[r2SCAN] Ni3Si5P (space group P3m1): magnetic moment per formula unit = 0.00 μB
[WC] NiCoFe2 (space group P4/mmm): magnetic moment per formula unit = 6.76 μB
[r²SCANh] In20Bi11AgO48 (space group C2) (remark: the magnetic order is undecided): magnetic moment per formula unit = 2.00 μB
[HSE06] PbTlF3 (space group R3c): magnetic moment per formula unit = 0.00 μB